First-principles data

We ran r²SCAN-L on CoRb₂F₄ (space group #139) and found that its density of states within about 0.2 eV of the Fermi level is 0.639 states/eV per atom, its spin polarisation near the Fermi level is -100 % and its largest spin moment on one atom is 2.696 μB.

When AlIn₂Y (space group #123) is calculated with rVV10 (remark: doubtful), the density of states within about 0.2 eV of the Fermi level is 0.469 states/eV per atom and the mean Fermi velocity is 6.488 10⁵ m/s.

When AlPtSr₂ (space group #160) is calculated with HISS+SOC, the density of states within about 0.2 eV of the Fermi level is 0.651 states/eV per atom and the mean Fermi velocity is 5.109 10⁵ m/s.

When Bi₂GeS (space group #122) is calculated with hybrid DFT (HSE06), the density of states within about 0.2 eV of the Fermi level is 0.360 states/eV per atom.

We ran mBEEF on a (110)-oriented surface of Pd₂ZrMg (space group #225) (11.4 Å thick film) and found that its density of states within about 0.2 eV of the Fermi level is 0.661 states/eV per atom.

When 1T-PdSe₂ (at 2 GPa) is calculated with r²SCAN+rVV10, the density of states within about 0.2 eV of the Fermi level is 0.384 states/eV per atom and the mean Fermi velocity is 5.698 10⁵ m/s.

When Pb₄PdPt (space group #123) is calculated with SCAN, the density of states within about 0.2 eV of the Fermi level is 0.496 states/eV per atom.

We ran rev-vdW-DF2 on ZrTa3C4 (space group C2/m) and found that its density of states within about 0.2 eV of the Fermi level is 0.297 states/eV per atom.